{"formula": "CaNiMoO(PO₄)₂", "sg": "Pnma, orthorhombic", "xc": "r2SCAN+U", "magnetic moment at the Ni site [Bohr magnetons]": 1.70, "magnetic moment at the Mo site [Bohr magnetons]": -0.96}
{"formula": "Nb₄AlC₃ (0001) on top of NbSb₂ (101̄)", "xc": "r2SCAN+rVV10", "work of separation [J m⁻²]": 2.53, "shortest interatomic distance across the interface [angstrom]": 2.62, "Φ(Nb₄AlC₃) − Φ(NbSb₂) [eV]": -0.27}
{"formula": "Mo₂W₆Cr", "sg": "Immm, orthorhombic", "xc": "hybrid DFT (HSE06)", "electronic DOS in a window of about ±0.4 eV centered on the Fermi energy [states/eV per atom]": 0.376, "ΔH_mix relative to Mo₈Cr (I4/mmm) and W₈Cr (I4/mmm) [meV/atom]": -7.806}
{"formula": "NaLaTi₂O₆", "sg": "P4/mmm, tetragonal", "case": "-1.6% [110] uniaxial strain", "xc": "HSEsol", "computed E_g^dir [eV]": 3.600}
{"formula": "alpha-AgGaO₂", "sg": "R3̄m, rhombohedral", "case": "O-site Cl, atomic chemical potentials pinned by the products of host decomposition", "xc": "r2SCAN with HSE06 band edges", "remark": "further charges may be stable", "formation energy in the +1 charge state with the Fermi level at the valence band maximum [eV]": 1.68, "formation energy in the 0 charge state with the Fermi level at the valence band maximum [eV]": 3.66}
{"formula": "Ni (111)/BeO (101̄0) interface", "xc": "r2SCAN+rVV10 with HSE06 band edges", "electron Schottky barrier [eV]": 5.33}
{"formula": "ZnₓCd₁₋ₓTe (x = 0.1875)/MgTe heterojunction, pseudomorphic on Zn₀.₁₂₅Cd₀.₈₇₅Te(001)", "xc": "HSE06+SOC", "conduction-band edge of MgTe above that of Zn₀.₁₈₇₅Cd₀.₈₁₂₅Te [eV]": 0.957, "valence-band edge of Zn₀.₁₈₇₅Cd₀.₈₁₂₅Te above that of MgTe [eV]": 0.701, "computed E_g(Zn₀.₁₈₇₅Cd₀.₈₁₂₅Te) [eV]": 1.33, "computed E_g(MgTe) [eV]": 2.99}
{"formula": "Sc₆Pb₂S", "sg": "P3̄m1, trigonal", "xc": "DFT (r2SCAN)", "mean atomic volume [A^3/atom]": 22.6}